Computed values

Formula, Symmetry, System, Method, Strain energy per atom [meV atom⁻¹], Uniaxial stress σ (positive in tension) [GPa]
PtS, P42/mmc, +3% uniaxial strain along [001], PET-OMAD-S (machine-learned potential), 7.807, 4.453